MACE-MPA-0 (machine-learned potential) predicts that CrO2 in Pbcn has a conventional cell volume of 119.7 Å³ and a number of atoms in the cell of 12.